First-principles data

V₇Mo₂ (C2/m, monoclinic) / r²SCAN / unit cell volume (Z = 2): 247.6 Å³
Cs₄GeSe₄ (P-43n, cubic) / r²SCAN+rVV10 / unit cell volume (72 atoms): 2878 Å³
spinel cobalt rhodium oxide / r²SCAN / conventional cell volume: 614.3 Å³ / number of atoms in the cell: 56
InCrS3 (R-3) / r²SCAN / unit cell volume (hexagonal axes, 30 atoms): 588.0 Å³
Hg3SSeTe (Imm2) / GGA-PBEsol / unit-cell volume: 354.8 Å³ / number of formula units Z: 2
LiInSe₂ (LISe) (P3m1, trigonal) / r²SCAN / volume of the conventional unit cell (Z = 1): 105.5 Å³
TiSi₃O₈ (P3, trigonal) / GGA-PBE / cell volume V: 215.8 Å³ / number of formula units Z: 1 / volume per atom: 17.98 Å³
CoAg₇ (Fm-3m, cubic) / rVV10 (remark: not the ground state) / volume of the unit cell (32 atoms): 559.5 Å³
Fe₃Co₂Ni₇ (Pmmm, orthorhombic) / GGA-PBE / cell volume: 132.9 Å³ / number of atoms in the cell: 12 / volume per atom: 11.08 Å³
Rb₃Nb₂AsSe₁₁ (Cc, monoclinic) / revTPSS / unit cell volume (68 atoms): 2069 Å³
Hf2In2N (R-3m) / HSE / conventional cell volume (hexagonal axes): 280.0 Å³ / number of atoms in the cell: 15
ordered Hf₀.₅Zr₁.₅CN (C2/m, monoclinic) / r²SCAN / unit-cell volume (16 atoms): 199.1 Å³